Task: estimate the r²SCAN+rVV10 result for BaInSe2Cl [Pmc21, orthorhombic].
Answer: formation energy -1.75 eV per atom